Compound & Space group & Functional & Result \\
\hline
Y2BC & C2/m & r2SCAN+rVV10 & single-crystal elastic constant C46 -0.9 GPa \\
Sr2Ni(SeO3)2Cl2 & P2_1/c & r2SCAN+U & single-crystal elastic constant C44 33.1 GPa; single-crystal elastic constant C55 29.6 GPa; single-crystal elastic constant C66 39.1 GPa; single-crystal elastic constant C15 -9.9 GPa; single-crystal elastic constant C25 7.1 GPa; single-crystal elastic constant C35 0.2 GPa \\
HfPt5 & Cmmm & r²SCAN & single-crystal elastic constant C11 332 GPa; single-crystal elastic constant C12 208 GPa; single-crystal elastic constant C13 205 GPa; single-crystal elastic constant C22 334 GPa; single-crystal elastic constant C23 202 GPa; single-crystal elastic constant C33 332 GPa \\
SrIrIn4 & Pmma & r²SCAN & single-crystal elastic constant C11 113 GPa; single-crystal elastic constant C12 48.4 GPa; single-crystal elastic constant C13 36.9 GPa; single-crystal elastic constant C22 112 GPa; single-crystal elastic constant C23 48.4 GPa; single-crystal elastic constant C33 102 GPa \\
RhIr2Al4 & R-3m & r²SCAN & single-crystal elastic constant C11 325 GPa; single-crystal elastic constant C12 132 GPa; single-crystal elastic constant C13 131 GPa; single-crystal elastic constant C33 296 GPa; single-crystal elastic constant C44 70.7 GPa; single-crystal elastic constant C14 0.7 GPa \\
Ca(IO3)2·H2O & P21/c & r²SCAN & single-crystal elastic constant C44 22.2 GPa; single-crystal elastic constant C55 17.6 GPa; single-crystal elastic constant C66 22.1 GPa; single-crystal elastic constant C15 4.8 GPa; single-crystal elastic constant C25 2.6 GPa; single-crystal elastic constant C35 -0.2 GPa \\
La4PdCu3 & Pmm2 & r²SCAN & single-crystal elastic constant C44 15.3 GPa; single-crystal elastic constant C55 4.1 GPa; single-crystal elastic constant C66 12.7 GPa \\
TiPN3 & C2/c & r²SCAN & single-crystal elastic constant C46 9.4 GPa \\
MgMnTi2O6 & R3 & r2SCAN+U and HSE06 & single-crystal elastic constant C11 333 GPa; single-crystal elastic constant C12 152 GPa; single-crystal elastic constant C13 96.9 GPa; single-crystal elastic constant C33 261 GPa; single-crystal elastic constant C44 71.2 GPa; single-crystal elastic constant C14 14.4 GPa \\
gamma-CoV2O6 & P-1 & r2SCAN+U & single-crystal elastic constant C45 -13.6 GPa; single-crystal elastic constant C46 6.1 GPa; single-crystal elastic constant C56 -3.7 GPa \\
Cs2Al2O(PO4)2 & P-1 & r²SCAN & single-crystal elastic constant C44 14.0 GPa; single-crystal elastic constant C55 25.0 GPa; single-crystal elastic constant C66 20.9 GPa; single-crystal elastic constant C14 0.1 GPa; single-crystal elastic constant C15 0.8 GPa; single-crystal elastic constant C16 2.2 GPa \\
ordered Sn0.25Ge0.75S & Pm & r2SCAN+rVV10 and r2SCAN & single-crystal elastic constant C46 2.0 GPa \\
YScSe3 & C2 & r2SCAN+rVV10 & single-crystal elastic constant C46 4.9 GPa \\
Li2Al2Si4O11(OH)2·H2O & P1 & r²SCAN & single-crystal elastic constant C44 43.2 GPa; single-crystal elastic constant C55 42.0 GPa; single-crystal elastic constant C66 19.8 GPa; single-crystal elastic constant C14 -2.9 GPa; single-crystal elastic constant C15 -0.8 GPa; single-crystal elastic constant C16 -6.0 GPa \\
MgTi11O20 & Cm & r2SCAN+U & single-crystal elastic constant C44 69.5 GPa; single-crystal elastic constant C55 39.2 GPa; single-crystal elastic constant C66 73.4 GPa; single-crystal elastic constant C15 0.0 GPa; single-crystal elastic constant C25 1.0 GPa; single-crystal elastic constant C35 3.1 GPa \\
BaNiP2O7 & P-1 & r2SCAN+U & single-crystal elastic constant C45 3.8 GPa; single-crystal elastic constant C46 -0.4 GPa; single-crystal elastic constant C56 -5.7 GPa \\
Nb2NiAl3 & P6_3/mmc & r²SCAN & single-crystal elastic constant C11 327 GPa; single-crystal elastic constant C12 71.0 GPa; single-crystal elastic constant C13 99.9 GPa; single-crystal elastic constant C33 328 GPa; single-crystal elastic constant C44 119 GPa \\
Ba4GaSi3 & Pmm2 & r²SCAN & single-crystal elastic constant C11 71.0 GPa; single-crystal elastic constant C12 14.6 GPa; single-crystal elastic constant C13 13.9 GPa; single-crystal elastic constant C22 66.7 GPa; single-crystal elastic constant C23 24.9 GPa; single-crystal elastic constant C33 43.1 GPa \\
Mn5Ga & Cmmm & r²SCAN & single-crystal elastic constant C44 85.8 GPa; single-crystal elastic constant C55 63.5 GPa; single-crystal elastic constant C66 86.3 GPa \\
Sr2Pt5Au5 & Pmmm & r²SCAN & single-crystal elastic constant C11 272 GPa; single-crystal elastic constant C12 102 GPa; single-crystal elastic constant C13 93.9 GPa; single-crystal elastic constant C22 210 GPa; single-crystal elastic constant C23 92.1 GPa; single-crystal elastic constant C33 201 GPa \\
YIr2Ge2 & P4/nmm & r²SCAN & single-crystal elastic constant C11 236 GPa; single-crystal elastic constant C12 141 GPa; single-crystal elastic constant C13 143 GPa; single-crystal elastic constant C33 258 GPa; single-crystal elastic constant C44 54.7 GPa; single-crystal elastic constant C66 54.5 GPa \\
ordered Ta2Ga0.5Al0.5 & P4/mcc & r²SCAN & single-crystal elastic constant C11 316 GPa; single-crystal elastic constant C12 155 GPa; single-crystal elastic constant C13 117 GPa; single-crystal elastic constant C33 361 GPa; single-crystal elastic constant C44 155 GPa; single-crystal elastic constant C66 126 GPa \\
La3Ag2Zn & P4/mmm & r²SCAN & single-crystal elastic constant C11 74.0 GPa; single-crystal elastic constant C12 44.3 GPa; single-crystal elastic constant C13 42.7 GPa; single-crystal elastic constant C33 69.9 GPa; single-crystal elastic constant C44 25.5 GPa; single-crystal elastic constant C66 29.3 GPa \\
C14H11DyN2O11 & P-1 & r2SCAN+rVV10 & single-crystal elastic constant C44 8.4 GPa; single-crystal elastic constant C55 12.6 GPa; single-crystal elastic constant C66 18.6 GPa; single-crystal elastic constant C14 -5.0 GPa; single-crystal elastic constant C15 0.6 GPa; single-crystal elastic constant C16 -8.9 GPa \\